Crystal	Symmetry	Case	Functional	Remark	Result
Cs3K2OsO6	C2/m	-	DFT-r2SCAN	-	states at the Fermi level 0.28 per eV per atom
cubic ZrY<sub>6</sub>S<sub>8</sub>	Fm-3m, cubic	-	DFT-r2SCAN	-	states at the Fermi level 0.43 per eV per atom
BaCuBi	P-6m2	-	DFT-HSE06	-	calculated least direct gap 0.85 eV; calculated band gap with spin-orbit coupling 0.00 eV
orthorhombic BaAu$_2$GeTe$_4$	I222, orthorhombic	-	r2SCAN with spin–orbit coupling	The undoped crystal's own electrons and holes change the coefficient by 10 μV/K or more up to 10¹⁹ per cm³ at 300 K, up to 10²⁰ at 600 K and up to 10²⁰ at 900 K, and the second set's often at heavier doping and lower temperature too. Those values hang on the overlap, and on giving electrons and holes the same relaxation time. r2SCAN can close a real gap. HSE06 gives these bands a gap of 0.11 eV	undoped Seebeck coefficient (300 K) 5 μV/K; undoped Seebeck coefficient (600 K) 8 μV/K; undoped Seebeck coefficient (900 K) 6 μV/K
Sb2AlP2As	P-3m1	-	DFT (LDA)	doubtful: it includes the strain energy of another functional's geometry	energy of formation -0.04 eV per atom
1L-GeS on an In(001) electrode	-	-	r2SCAN+rVV10	-	unrelaxed work of separation 0.473 J/m²; spacing 3.00 Å; work function of the contact 3.99 eV; change of vacuum level on adding the sheet 0.0160 eV
orthorhombic Pt<sub>2</sub>LaCa	Amm2, orthorhombic	-	PBEsol with spin–orbit coupling	-	phonon energy below which half of the resistivity at 77 K lies 8.9 meV
orthorhombic In<sub>3</sub>AuCa<sub>2</sub>	Pmm2, orthorhombic	-	DFT-r2SCAN	-	states at Fermi level with spin-orbit coupling 0.31 per eV per atom
orthorhombic Al<sub>2</sub>ZrSc	Pmmm, orthorhombic	-	DFT-r2SCAN	-	plasma frequency 3.58 eV; rms Fermi velocity 3.77 ×10⁵ m/s; resistivity times mean free path 15.7 ×10⁻¹⁶ Ω m²; lowest plasma frequency 3.50 eV; highest plasma frequency 3.63 eV; resistivity times mean free path along best axis 14.8 ×10⁻¹⁶ Ω m²
cubic Ga<sub>3</sub>Se<sub>4</sub>	Fd-3m, cubic	-	DFT-r2SCAN	-	shear modulus 21 GPa; Young's modulus 56 GPa
kotulskite (PdTe)	P63/mmc	(10-10) surface, sites: 1	RPA, on RPBE's structures	-	adsorption energy of OH in the RPA 1.11 eV
monoclinic Co<sub>2</sub>NbTe<sub>3</sub>	P2<sub>1</sub>/m, monoclinic	-	MACE-MPA-0 (machine-learned potential)	doubtful: it includes the strain energy of another functional's geometry	energy of formation -0.31 eV per atom
trigonal SiBiSe<sub>3</sub>	P-31m, trigonal	-	optB88-vdW	-	volume 28.6 Å³ per atom
Pd3Si	I-4	-	DFT-r2SCAN	-	unscreened plasma energy of free electrons 3.71 eV; least unscreened plasma energy over polarisations 3.58 eV; plasmonic quality −ε1/ε2 at 633 nm 0.33; sunlight absorbed by an opaque piece 39 %; daylight through a 10 nm film 29 %; width of hyperbolic range 0.00 eV
orthorhombic AuLaBaSe<sub>2</sub>S	Cmcm, orthorhombic	-	r2SCAN+rVV10	-	highest phonon frequency 263 cm-1; mean phonon frequency 119 cm-1; Debye temperature of the mean phonon frequency 229 K; widest phonon gap 8 cm-1; zero point energy 22.2 meV/atom; isochoric specific heat at 298 K 0.218 J/(g K)
ScCo3B	Pm-3m	-	DFT-r2SCAN	-	reflectance (450 nm) 50 %; reflectance (550 nm) 53 %; reflectance (633 nm) 55 %; reflectance (650 nm) 56 %